[r2SCAN] BiMnVO5 [P-1], V 2p core level, reference: vanadium, in space group 229: ΔBE (initial-state contribution) = 1.88 eV